* CeCuIn in P-62m: r²SCAN unit cell volume 204.1 Å³, number of atoms in the cell 9
* CuP2TeO8 in P21/m: r²SCAN+U unit cell volume (24 atoms) 302.6 Å³, volume per atom 12.61 Å³
* calcite-type gallium borate in R-3c: r²SCAN unit cell volume (hexagonal axes, Z = 6) 258.4 Å³
* LaRhZn2 in Pnma: r²SCAN unit cell volume 314.4 Å³, number of formula units Z 4
* NaLa2TaO6 in P21/c: MACE-MPA-0 (machine-learned potential) unit cell volume 286.0 Å³, number of atoms in the cell 20
* ordered CuIn0.5Al0.5O2 in P-31m: PBE unit cell volume (24 atoms) 291.8 Å³
* Cd2Pb2Sb3P in C2: r²SCAN+rVV10 unit cell volume 534.2 Å³, number of formula units Z 2
* tantalum mononitride (TaN) in P6_3mc: MACE-MPA-0 (machine-learned potential) (remark: doubtful: it relaxed to a cell whose proportions differ from the given one's by over 8%) unit cell volume (4 atoms) 50.65 Å³, volume per atom 12.66 Å³
* SrCaTi4O8 in Amm2: r²SCAN+D3(BJ) unit cell volume 304.7 Å³, number of atoms in the cell 28
* Na2CuAs (sodium copper arsenide) in P6_3/mmc: r²SCAN+rVV10 unit cell volume 153.3 Å³, number of formula units Z 2
* BaN3Cl in P21/m: PET-MAD-S 1.6 (machine-learned potential) unit cell volume (Z = 2) 194.2 Å³
* Sc4RuCo in I422: r²SCAN+rVV10 unit cell volume (Z = 2) 227.8 Å³, volume per atom 18.98 Å³
* Na2Bi2O3Se in Imm2: PBE unit cell volume (Z = 2) 344.6 Å³
* simple cubic phosphorus: rVV10 unit cell volume (1 atom) 15.34 Å³
* CoFeO(PO4) in C2/c: r²SCAN+U unit cell volume 353.9 Å³, number of formula units Z 4
* lanthanum dibromide (LaBr2) in I4/mmm: r²SCAN+rVV10 unit cell volume 175.2 Å³, number of formula units Z 2